DFT results

| compound | symmetry | system | method | remark | magnetic moment [μ_B/atom] |
|---|---|---|---|---|---|
| Ba3FeTa2O9 | P-3m1, no. 164 | - | optB88-vdW | - | 0.27 |
| Cu4CrSe5 | P-3m1, no. 164 | - | r2SCAN+rVV10 | the magnetic order is undecided | 0.28 |
| trimanganese silicide (Mn3Si) | Pm-3n, no. 223 | under 6 GPa | OFR2 | - | 0.51 |
| BaTi2InO6 | Cm, no. 8 | in the BaTi2AlO6 lattice | PBEsol | - | 0.07 |
| FePd2Se2 | Ibam | - | OFR2 | - | 0.00 |
| Y3FeAg | P21/m | - | r2SCAN | - | 0.00 |
| MgSn2Sb2 | Cmc21, no. 36 | - | r2SCAN+rVV10 | - | 0.00 |
| Tl2AgPdF6 | I4/m, no. 87 | - | r2SCAN | - | 0.10 |
| Cu4CrTe3Se | Cm, no. 8 | - | r2SCAN | - | 0.25 |
| Co4Fe3Ni | P-4m2, no. 115 | under 6 GPa | MS-PBEl | - | 1.93 |
| Ba2LaRuO6 | C2/m | - | r2SCAN | - | 0.00 |
| ytterbium monoarsenide (YbAs) | Fm-3m, no. 225 | - | PBEsol | - | 0.00 |
| pentlandite-type Co8PdS8 | - | - | r2SCAN | - | 0.00 |
| BaSr2CaPd | P4/mmm, no. 123 | - | r2SCAN | - | 0.10 |
| Cs3KHg2F9 | P-3m1, no. 164 | - | r2SCAN | - | 0.07 |
| HgMnS2 | Pna21, no. 33 | - | r2SCAN | - | 0.00 |
| MnNi5(010) surface | Cmmm, no. 65 | 15.7 Å thick film | LDA | - | 0.86 |
| BaMn3(P2O7)2 | P21/c, no. 14 | - | r2SCAN+U | - | 0.23 |
| LaMnCuP2 | I-4m2, no. 119 | - | r2SCAN | - | 0.00 |
| monoclinic calcium ferrate(IV) | - | - | r2SCAN+U | - | 0.80 |
| ScTiCoNiAs2 | R3m, no. 160 | - | r2SCAN | - | 0.00 |
| Ba2SrAl2N4 | Pnma, no. 62 | - | r2SCAN | - | 0.00 |
| Eu4Sb2O | I4/mmm, no. 139 | (001) plane strained biaxially by +2.4%, remaining dimensions unchanged | r2SCAN | - | 4.00 |
| Bi3MoO7 | C2, no. 5 | - | HSE06 | - | 0.00 |